Simulation summary

Al₃Ni₂V (space group P4/mmm, no. 123) was studied in PBEsol+DMFT, where its electronic heat capacity coefficient γ equals 6.816 mJ/(mol K²).